Simulation summary

Compound & Symmetry & Functional & Magnetic moment per formula unit [μB] \\
\hline
LiMgAuAl$_{2}$O$_{5}$ & No. 11 & r²SCAN+rVV10 & 0.00 \\